Computed values

We ran r2SCAN+rVV10 on tetragonal Ba2SnAs2 [#127] and found that its 5p orbital population per Ba atom (occupied states) is 6.0, its occupied Ba 5p band centre relative to E_F is -13.99 eV, its 5s orbital population per Sn atom (occupied states) is 1.8, its occupied Sn 5s band centre relative to E_F is -6.85 eV, its 5p orbital population per Sn atom (occupied states) is 2.9 and its occupied Sn 5p band centre relative to E_F is -2.13 eV.
We ran DFT (r2SCAN) on cubic LaRh4Sn [#216] and found that its 5s orbital population per Sn atom (occupied states) is 1.4, its occupied Sn 5s band centre relative to E_F is -7.43 eV, its 5p orbital population per Sn atom (occupied states) is 2.3 and its occupied Sn 5p band centre relative to E_F is -3.51 eV.
We ran r2SCAN+rVV10 on Ba2Pt4AgBi3 [P-4m2] and found that its 5p orbital population per Ba atom (occupied states) is 6.0, its occupied Ba 5p band centre relative to E_F is -13.58 eV, its 5d orbital population per Pt atom (occupied states) is 9.2, its occupied Pt 5d band centre relative to E_F is -2.93 eV, its 4d orbital population per Ag atom (occupied states) is 9.9 and its occupied Ag 4d band centre relative to E_F is -4.46 eV.
We ran r2SCAN+rVV10 on triclinic C14H18N2OS [#2] and found that its 2p orbital population per C atom (occupied states) is 2.8, its band center ε_2p − E_VBM of occupied C states is -4.86 eV, its 1s orbital population per H atom (occupied states) is 0.7, its band center ε_1s − E_VBM of occupied H states is -5.44 eV, its 2p orbital population per O atom (occupied states) is 4.6 and its band center ε_2p − E_VBM of occupied O states is -3.80 eV.
When Bi14WO24 [P1] is calculated with DFT (r2SCAN), the 2p orbital population per O atom (occupied states) is 5.0 and the band center ε_2p − E_VBM of occupied O states is -2.37 eV.
When cubic TmHg [#221] is calculated with DFT (r2SCAN), the 5d orbital population per Tm atom (occupied states) is 2.4, the occupied Tm 5d band centre relative to E_F is -2.37 eV, the 5d orbital population per Hg atom (occupied states) is 9.8 and the occupied Hg 5d band centre relative to E_F is -7.94 eV.
When monoclinic RbNaScCl5 [#15] is calculated with r2SCAN+rVV10, the 4p orbital population per Rb atom (occupied states) is 6.0, the band center ε_4p − E_VBM of occupied Rb states is -8.43 eV, the 3d orbital population per Sc atom (occupied states) is 1.5, the 3p orbital population per Cl atom (occupied states) is 5.6 and the band center ε_3p − E_VBM of occupied Cl states is -1.21 eV.
When hexagonal LaPdBi [#194] is calculated with r2SCAN+rVV10, the 6s orbital population per Bi atom (occupied states) is 1.6, the occupied Bi 6s band centre relative to E_F is -11.54 eV, the 6p orbital population per Bi atom (occupied states) is 3.6 and the occupied Bi 6p band centre relative to E_F is -3.03 eV.
We ran DFT (r2SCAN) on NbAuBi [I4/mmm] and found that its 4d orbital population per Nb atom (occupied states) is 4.3, its occupied Nb 4d band centre relative to E_F is -2.13 eV, its 5d orbital population per Au atom (occupied states) is 9.6, its occupied Au 5d band centre relative to E_F is -5.04 eV, its 6s orbital population per Bi atom (occupied states) is 1.8 and its occupied Bi 6s band centre relative to E_F is -10.95 eV.
When tetragonal LaNiIrGa2 [#129] is calculated with DFT (r2SCAN), the 5d orbital population per Ir atom (occupied states) is 8.0, the occupied Ir 5d band centre relative to E_F is -2.67 eV, the 4s orbital population per Ga atom (occupied states) is 1.2, the occupied Ga 4s band centre relative to E_F is -6.72 eV, the 4p orbital population per Ga atom (occupied states) is 2.2 and the occupied Ga 4p band centre relative to E_F is -3.03 eV.
When triclinic Mn3Fe2Sn(PO4)6 [#1] is calculated with r2SCAN+U, the 3d orbital population per Mn atom (occupied states) is 4.8, the band center ε_3d − E_VBM of occupied Mn states is -4.40 eV, the 3d orbital population per Fe atom (occupied states) is 6.1, the band center ε_3d − E_VBM of occupied Fe states is -3.29 eV, the 5s orbital population per Sn atom (occupied states) is 0.6 and the band center ε_5s − E_VBM of occupied Sn states is -9.55 eV.
We ran r2SCAN+rVV10 on monoclinic Ba8As5 [#12] and found that its 5p orbital population per Ba atom (occupied states) is 6.0, its occupied Ba 5p band centre relative to E_F is -13.85 eV, its 4s orbital population per As atom (occupied states) is 1.8, its occupied As 4s band centre relative to E_F is -9.35 eV, its 4p orbital population per As atom (occupied states) is 5.0 and its occupied As 4p band centre relative to E_F is -1.41 eV.
We ran r2SCAN+rVV10 on monoclinic LiSn2SbTe4 [#10] and found that its 5s orbital population per Te atom (occupied states) is 1.8, its occupied Te 5s band centre relative to E_F is -11.41 eV, its 5p orbital population per Te atom (occupied states) is 4.4 and its occupied Te 5p band centre relative to E_F is -2.87 eV.
We ran r2SCAN+U on monoclinic MnVP2O7 [#5] and found that its 3d orbital population per Mn atom (occupied states) is 5.2, its band center ε_3d − E_VBM of occupied Mn states is -4.10 eV, its 3d orbital population per V atom (occupied states) is 3.4, its band center ε_3d − E_VBM of occupied V states is -0.80 eV, its 3p orbital population per P atom (occupied states) is 0.9 and its band center ε_3p − E_VBM of occupied P states is -8.13 eV.
When rhombohedral SrNi2P [#166] is calculated with DFT (r2SCAN), the 3d orbital population per Ni atom (occupied states) is 9.0, the occupied Ni 3d band centre relative to E_F is -2.11 eV, the 3p orbital population per P atom (occupied states) is 4.2 and the occupied P 3p band centre relative to E_F is -4.73 eV.
We ran r2SCAN+rVV10 on monoclinic C13H10NO2P [#5] and found that its 2p orbital population per O atom (occupied states) is 4.8, its band center ε_2p − E_VBM of occupied O states is -2.49 eV, its 2p orbital population per N atom (occupied states) is 4.1 and its band center ε_2p − E_VBM of occupied N states is -4.83 eV.
When orthorhombic UFe2Al10 [#63] is calculated with DFT (r2SCAN), the 6d orbital population per U atom (occupied states) is 3.1, the occupied U 6d band centre relative to E_F is -3.06 eV, the 5f orbital population per U atom (occupied states) is 3.0, the occupied U 5f band centre relative to E_F is -0.52 eV, the 3d orbital population per Fe atom (occupied states) is 7.1 and the occupied Fe 3d band centre relative to E_F is -1.60 eV.
When tetragonal Ca8Bi5Sb [#82] is calculated with r2SCAN+rVV10, the 5p orbital population per Sb atom (occupied states) is 4.8 and the occupied Sb 5p band centre relative to E_F is -1.42 eV.
When C12H12F8I2N2 [P21/c] is calculated with r2SCAN+rVV10, the 2p orbital population per C atom (occupied states) is 2.5, the band center ε_2p − E_VBM of occupied C states is -4.68 eV, the 1s orbital population per H atom (occupied states) is 0.7, the band center ε_1s − E_VBM of occupied H states is -4.12 eV, the 2p orbital population per N atom (occupied states) is 3.6 and the band center ε_2p − E_VBM of occupied N states is -2.41 eV.
We ran DFT (r2SCAN) on tetragonal Li2La2Rh4B [#139] and found that its 2p orbital population per B atom (occupied states) is 2.3 and its occupied B 2p band centre relative to E_F is -4.15 eV.
We ran DFT (r2SCAN) on hexagonal Ba10Ge7O3 [#187] and found that its 2p orbital population per O atom (occupied states) is 5.3 and its occupied O 2p band centre relative to E_F is -3.10 eV.
We ran DFT (r2SCAN) on monoclinic Sr4Pd2Ag5 [#10] and found that its 4d orbital population per Pd atom (occupied states) is 9.7, its occupied Pd 4d band centre relative to E_F is -2.58 eV, its 4d orbital population per Ag atom (occupied states) is 9.9 and its occupied Ag 4d band centre relative to E_F is -4.86 eV.
We ran r2SCAN+rVV10 on monoclinic C11H15N3O2 [#15] and found that its 2p orbital population per C atom (occupied states) is 2.7, its band center ε_2p − E_VBM of occupied C states is -5.70 eV, its 1s orbital population per H atom (occupied states) is 0.7, its band center ε_1s − E_VBM of occupied H states is -5.63 eV, its 2p orbital population per O atom (occupied states) is 4.6 and its band center ε_2p − E_VBM of occupied O states is -3.68 eV.
When orthorhombic CaInBi4 [#63] is calculated with r2SCAN+rVV10, the 5s orbital population per In atom (occupied states) is 1.6, the occupied In 5s band centre relative to E_F is -4.74 eV, the 5p orbital population per In atom (occupied states) is 1.9, the 6s orbital population per Bi atom (occupied states) is 1.8, the occupied Bi 6s band centre relative to E_F is -10.85 eV and the 6p orbital population per Bi atom (occupied states) is 3.3.
We ran r2SCAN+U on trigonal SrInUBr6 [#163] and found that its 5s orbital population per In atom (occupied states) is 2.0, its band center ε_5s − E_VBM of occupied In states is -3.37 eV, its 5p orbital population per In atom (occupied states) is 0.7, its 6d orbital population per U atom (occupied states) is 1.7, its 5f orbital population per U atom (occupied states) is 3.2 and its band center ε_5f − E_VBM of occupied U states is -0.07 eV.
When monoclinic KLaSiSe4 [#4] is calculated with r2SCAN+rVV10, the 4p orbital population per Se atom (occupied states) is 4.7 and the band center ε_4p − E_VBM of occupied Se states is -1.83 eV.
We ran DFT (r2SCAN) on orthorhombic Zr2GaSi [#38] and found that its 4d orbital population per Zr atom (occupied states) is 3.1, its occupied Zr 4d band centre relative to E_F is -1.88 eV, its 4s orbital population per Ga atom (occupied states) is 1.1, its occupied Ga 4s band centre relative to E_F is -6.94 eV, its 4p orbital population per Ga atom (occupied states) is 2.4 and its occupied Ga 4p band centre relative to E_F is -2.83 eV.
We ran r2SCAN+rVV10 on monoclinic Sr2AlTe4 [#11] and found that its 3p orbital population per Al atom (occupied states) is 2.0, its 5s orbital population per Te atom (occupied states) is 1.8, its occupied Te 5s band centre relative to E_F is -11.14 eV, its 5p orbital population per Te atom (occupied states) is 4.8 and its occupied Te 5p band centre relative to E_F is -2.55 eV.
We ran DFT (r2SCAN) on orthorhombic CaMgZn [#62] and found that its 3d orbital population per Zn atom (occupied states) is 10 and its occupied Zn 3d band centre relative to E_F is -7.36 eV.
We ran r2SCAN+rVV10 on monoclinic Rb2PuSnSe4 [#10] and found that its 4p orbital population per Rb atom (occupied states) is 6.0, its band center ε_4p − E_VBM of occupied Rb states is -11.29 eV, its 6d orbital population per Pu atom (occupied states) is 2.2, its 5f orbital population per Pu atom (occupied states) is 5.1, its band center ε_5f − E_VBM of occupied Pu states is -1.44 eV and its 5s orbital population per Sn atom (occupied states) is 1.8.
We ran r2SCAN+U on monoclinic Mg5VO6 [#12] and found that its 3d orbital population per V atom (occupied states) is 3.6, its band center ε_3d − E_VBM of occupied V states is -1.15 eV, its 2p orbital population per O atom (occupied states) is 5.5 and its band center ε_2p − E_VBM of occupied O states is -4.98 eV.
When tetragonal Ba2Mg4AlGe3 [#115] is calculated with DFT (r2SCAN), the 4p orbital population per Ge atom (occupied states) is 4.1 and the occupied Ge 4p band centre relative to E_F is -1.76 eV.